Computed values

crystal, space group, system, method, remark, result, lab value
fcc elemental silver (Ag), -, P = 9 GPa, PET-OMAD-S (machine-learned potential), -, coefficient of linear expansion at room temperature averaged over the three principal axes 13.65 ×10⁻⁶ K⁻¹; macroscopic Grüneisen parameter at room temperature 2.529; constant-pressure heat capacity at room temperature 24.73 J/(mol K); absolute entropy at 298.15 K 37.06 J/(mol K), "Ag (Fm-3m) at ambient pressure: linear thermal expansion coefficient = 19 10⁻⁶/K (>99% pure); Ag (cubic, Fm-3m) at ambient pressure: standard entropy = 43 J/(mol K) (298 K); Ag (fcc, Fm-3m) at ambient pressure: Grüneisen parameter = 2.4 (298 K, from expansion, compressibility and heat capacity), heat capacity = 25.3 J/(mol K) (298 K)"
CsK3H4, Pm-3m, -, DFT-PBEsol, doubtful, coefficient of linear expansion at room temperature averaged over the three principal axes 41.98 ×10⁻⁶ K⁻¹; macroscopic Grüneisen parameter at room temperature 1.255; constant-pressure heat capacity at room temperature 166.40 J/(mol K); absolute entropy at 298.15 K 239.44 J/(mol K), -
monoclinic MgSb2Se4, "C2/m, monoclinic", -, "a learned potential, harmonic, at constant volume, on a structure that the potential relaxed and DFT didn't", -, harmonic heat capacity at 298 K by a learned potential 167.3 J/(mol K), -
BaBeSi3O8, P3, element: Ba, "a learned potential, harmonic, on a structure that the potential relaxed and DFT didn't", -, "first phononic band gap edge ratio from a machine-learned interatomic potential (upper/lower, 1 when there is no gap) 1.08; MLIP zero-point energy E_ZPE 98.0 meV atom⁻¹; vibrational entropy at 298 K by a learned potential 203 J/(mol K); MLIP-predicted mean barium phonon frequency 90 cm-1", -